DFT results

GdAlCO in R-3m, #166 by DFT-HSE06 => calculated energy gap 0.8 eV
SrO2 in C2/c, #15, (001) in-plane biaxial strain of -2.25%, no out-of-plane cell relaxation by DFT-HSE06 => calculated energy gap 5.1 eV